Ti2MoSn (space group No. 123); GGA-PBEsol; volume of the unit cell 67.26 Å³; number of atoms in the cell 4; volume per atom 16.81 Å³
Li6MgPd12 (space group No. 148); r2SCAN+rVV10; volume of the unit cell (hexagonal axes, Z = 3) 806.6 Å³; volume per atom 14.15 Å³
TaTiSi2As2 (space group No. 99); WC; volume of the unit cell 94.09 Å³; number of formula units Z 1
Rb2AuI (space group No. 63); PET-MAD-S 1.6 (machine-learned potential); volume of the unit cell (Z = 4) 694.0 Å³
RbSCN (space group Cm); r²SCAN; volume of the unit cell 196.6 Å³; number of atoms in the cell 8; volume per atom 24.58 Å³
VNb2 (space group No. 65); PET-MAD-S 1.6 (machine-learned potential); volume of the unit cell 200.6 Å³; number of atoms in the cell 12
Cs2HgSn3S8 (space group No. 19); HSE; volume of the unit cell 1917 Å³; number of formula units Z 4; volume per atom 34.23 Å³
Si3GeC4 (space group No. 38); HSE; volume of the unit cell 177.8 Å³; number of formula units Z 2
MnCo (space group No. 221); PET-OMat-S (machine-learned potential); volume of the unit cell (2 atoms) 23.16 Å³; volume per atom 11.58 Å³
Ti5Mo3 (space group No. 25); HSEsol; volume of the unit cell 127.2 Å³; number of formula units Z 1; volume per atom 15.90 Å³
Ni3Ga2Al (space group No. 65); r²SCAN; volume of the unit cell 142.2 Å³; number of formula units Z 2
AuInSe2 (space group No. 166); LDA; volume of the unit cell (hexagonal axes) 259.8 Å³; number of formula units Z 3
Bi3TaO7 (space group No. 2); GGA-PBE; volume of the unit cell 337.7 Å³; number of formula units Z 2
SnNb2Te4 (space group No. 14); r2SCAN+rVV10; volume of the unit cell (28 atoms) 785.1 Å³
SrCa2Se3 (space group No. 71); r²SCAN; volume of the unit cell (Z = 2) 332.8 Å³
Pb2STe (space group No. 122); LDA; volume of the unit cell 631.4 Å³; number of formula units Z 4; volume per atom 39.46 Å³